Computed values

C$_3$Mo$_2$Tm$_2$ [C2/m, No. 12] by r2SCAN -> modulus of rigidity 90.9 GPa, E 232 GPa, ν 0.28, calculated density 9.38 g/cm^3, hydrostatic bulk modulus 172 GPa, universal anisotropic index 0.22
AgInMg$_2$Se$_4$ [I$\bar{4}$2m, No. 121], substitutional Li impurity at the Mg site (Li$_{\mathrm{Mg}}$), optimal growth conditions for forming the defect by r2SCAN+rVV10 with HSE06 band edges (remark: further charges may be stable) -> defect formation energy with E$_F$ halfway between the VBM and CBM 0.41 eV
Fe$_4$Ti$_3$V [P4/mmm, No. 123], substitutional Mo impurity at the Fe site (Mo$_{\mathrm{Fe}}$) (8-fold site), 1/16 substitution by r2SCAN (remark: doubtful) -> substitution energy E$_{sub}$ 0.58 eV
Pd$_9$V$_7$ [I4/mmm, No. 139] by MACE-MPA-0 (machine-learned potential) -> frequency of the lowest Γ-point optical mode (negative values denote imaginary frequencies) 70.47 cm-1
O$_4$ScW [Cmmm, No. 65] by r2SCAN+U -> rms vibrational amplitude of O in the a direction at 298 K 0.076 angstrom, rms displacement of O along the b axis at 298 K 0.080 angstrom, rms displacement of O along c at 298 K 0.068 angstrom
(100) AlLaMgPd$_2$ surface [P4/nmm, No. 129], film 8.5 angstroms in thickness by r2SCAN+rVV10 -> DOS within ~0.2 eV of E$_F$ 0.597 states/eV per atom
BaNpVO6 [P312] by r2SCAN -> effective density of states in the valence band at 300 K 4.9e+19 per cm³, energy separation to the next valence band of the same spin 1.03 eV, depth of the opposite-spin valence-band top below the VBM 1.95 eV
Al$_2$CO [P$\bar{4}$m2, No. 115], (001) plane strained biaxially by -2% by PBEsol -> frequency of the lowest Γ-point optical mode (negative values denote imaginary frequencies) 290.3 cm-1, average lattice thermal conductivity at 300 K 58.36 W/(m·K), in-plane (⊥ c) lattice thermal conductivity at 300 K 64.66 W/(m·K), lattice thermal conductivity parallel to c (300 K) 45.77 W/(m·K), orientation-averaged phonon thermal conductivity at 300 K for isotopically pure material 58.49 W/(m·K)
BiCd$_2$F$_8$Na [I4/mmm, No. 139] by r2SCAN shifted to the HSE06 gap -> photon energy at which the direct absorption coefficient reaches 1 μm⁻¹ 6.10 eV, theoretical excess of the optical onset over the energy gap 0.47 eV, photon energy at which the direct absorption coefficient reaches 10 μm⁻¹ 6.38 eV, α$_{dir}$(589 nm) 0.00 per μm, ideal solar cell efficiency for a 0.5 μm thick absorber with direct absorption only 0.0 %
Co$_2$Ni$_7$, (11$\bar{2}$0)-oriented film, approximately 8 Å thick, {211} in cubic notation, with aluminum replacing the outermost nickel by r2SCAN -> DOS within ~0.2 eV of E$_F$ 0.873 states/eV per atom, spin polarization around the Fermi energy -67.55 %, largest atomic spin magnetic moment 1.991 μ_B
Bi$_2$FePdTi$_2$ [I$\bar{4}$2d, No. 122] by r2SCAN -> average atomic basin volume of titanium from Bader analysis 12.5 Å³, average atomic basin volume of iron from Bader analysis 16.4 Å³, average atomic basin volume of palladium from Bader analysis 22.1 Å³, average atomic basin volume of bismuth from Bader analysis 28.1 Å³
Ce$_3$S$_6$Zn [Cmc2$_1$, No. 36] by HSE06 -> maximum magnitude of the atomic-sphere moment μ(Ce) 0.97 μ_B